Computed values

HgCrO4 in Cmcm; r2SCAN; hole effective mass along c: 1.4 m0; mh* (∥ b): 1.8 m0; a-axis hole effective mass: 2.4 m0
C2H4CdN8O2 in P-1; r²SCAN+rVV10; mh at 10° to [100]: 1.6 m0; hole mass 16° off the (010) normal: 3.4 m0
K3GdCl6 in P21/c; r²SCAN+rVV10; hole effective mass mh* normal to the (001) plane: 4.4 m0; mh* (∥ b): 17 m0; a-axis hole effective mass: 18 m0
Ra2NiPoO6 in R-3m; r²SCAN+U; in-plane (ab) hole effective mass: 1.5 m0
Ba3V4S13 in C2/c; r²SCAN+rVV10; effective mass of holes at 8° to the bc-plane normal: 2.3 m0; mh* (∥ b): 2.5 m0; mh* (8° from c): 5.2 m0
FrAgCu2Cl4 in I222; r²SCAN+rVV10; mh* (∥ b): 1.9 m0; hole effective mass along c: 2.4 m0; a-axis hole effective mass: 5.5 m0
Cs2Pt(CN)4 in Imma; r2SCAN; a-axis hole effective mass: 0.58 m0
Tl2VCl5F in I4mm; r²SCAN+U+rVV10; in-plane (ab) hole effective mass: 2.8 m0; hole effective mass along c: 0.78 m0
Ra2UF8 in C2/m; r²SCAN+U; mh* (∥ b): 8.2 m0
C2H10N2O8P2Zn2 in C2/c; r²SCAN+rVV10; effective mass of holes at 5° to the bc-plane normal: 1.4 m0; mh* (5° from c): 27 m0; mh* (∥ b): 29 m0
K2Pd3PtSe6 in R-3m; r²SCAN+rVV10; in-plane (ab) hole effective mass: 1.9 m0; hole effective mass along c: 1.8 m0
Pb2HgO2(SO4) in C2; r2SCAN; effective mass of holes normal to the (100) plane: 0.90 m0; mh* (∥ b): 1.7 m0; hole effective mass along c: 6.1 m0
Tl3SmBi2Se6 in C2/m; r²SCAN+rVV10; mh* (2° from c): 0.58 m0; effective mass of holes at 2° to the bc-plane normal: 0.95 m0; mh* (∥ b): 1.3 m0
Al(SO4)(OH)·3H2O in P-1; r²SCAN+rVV10; hole mass 20° off [101]: 14 m0; hole mass 2° off [11−1]: 20 m0; hole mass 13° off [1−1−1]: 46 m0
K3Re2NCl10 in I4/mmm; r²SCAN+rVV10; in-plane (ab) hole effective mass: 6.0 m0; hole effective mass along c: 23 m0
RbLiMg(BH4)4 in Aea2; r2SCAN; a-axis hole effective mass: 4.2 m0; mh* (∥ b): 6.2 m0; hole effective mass along c: 9.3 m0